Computed values

Crystal & Symmetry & Case & Method & Result \\
\hline
Mg2PbSe3 & C2/m & - & HSE06 & atomic volume 23.3 Å^3/atom \\
CuPt-ordered InAs0.5P0.5 & - & H interstitial defect & HSE06 & (+/0) defect level above the top of the valence band 0.83 eV; (+/0) defect level below the bottom of the conduction band 0.00 eV \\